{"compound": "w-boron nitride", "system": "+3% uniaxial strain along [11-20]", "method": "r²SCAN+D4", "static permittivity": 7, "experiment": "unstrained BN (phase not stated): static permittivity = 4.2 (ceramic, 298 K, at 1 MHz)"}
{"compound": "Na3S4Se2Y3", "space_group": "P-1", "method": "r²SCAN", "static permittivity": 13}
{"compound": "Na2PtF6 (sodium hexafluoroplatinate)", "space_group": "P321", "method": "r²SCAN", "static permittivity": 5}
{"compound": "spinel lithium molybdate", "method": "PBEsol", "static permittivity": 11, "experiment": "Li2MoO4 (R-3): static permittivity = 5.5 (ceramic, microwave frequency, sintered at 540 C)"}
{"compound": "LiInSe2", "space_group": "R-3m", "method": "r²SCAN+rVV10", "static permittivity": 25, "experiment": "LiInSe2 (orthorhombic, Pna21): static permittivity = 8.5"}
{"compound": "PPaS", "space_group": "P21/c", "method": "r²SCAN+rVV10", "static permittivity": 34}
{"compound": "MgZn2As2", "space_group": "P-3m1", "method": "HSE06", "static permittivity": 29}
{"compound": "Tl3SbS3", "space_group": "R3m", "method": "PBEsol", "remark": "doubtful", "static permittivity": 25}
{"compound": "rutile hafnium oxide", "system": "+1.2% biaxial strain in the (001) plane", "method": "PBE", "static permittivity": 30, "experiment": "HfO2 (phase not stated): static permittivity = 25 (gate dielectric)"}
{"compound": "La4O15SrTi4", "space_group": "P3c1", "method": "r²SCAN", "static permittivity": 59, "experiment": "La4O15SrTi4 (P-3c1): static permittivity = 43.7 (ceramic, microwave frequency, 98.9% dense)"}
{"compound": "Na2NbO6Ta", "space_group": "R3", "method": "PBEsol", "static permittivity": 83}
{"compound": "YSeH", "space_group": "P-6m2", "system": "+1.5% biaxial strain in the (0001) plane", "method": "PBE", "static permittivity": 15}
{"compound": "AlBPSb", "space_group": "P3m1", "method": "PBEsol", "remark": "doubtful", "static permittivity": 12}
{"compound": "N3NbTh", "space_group": "R3c", "method": "r²SCAN", "static permittivity": 100}
{"compound": "BaPTe3", "space_group": "P21/c", "method": "r²SCAN+rVV10", "static permittivity": 12}
{"compound": "B1 calcium sulfide", "system": "-0.75% biaxial strain in the (001) plane", "method": "PBE", "static permittivity": 12, "experiment": "unstrained CaS (Fm-3m): static permittivity = 9.3"}